DFT results

r2SCAN run on TaRhCoZn in I-4m2, 5 GPa finished: lowest optical phonon at the zone centre (negative if imaginary) = 150.6 cm⁻¹
r²SCAN + SOC run on RbKZnH4 in Cmcm finished: valence spin splitting = 0.00 meV, valence spin splitting coefficient α = 0.00 eV Å, conduction spin splitting = 0.00 meV, conduction spin splitting coefficient α = 0.00 eV Å